When monoclinic Cd2Pb2AsP2Sb (space group #5) is calculated with HSE06 hybrid DFT, the conventional cell volume is 477.2 Å³ and the number of formula units Z is 2.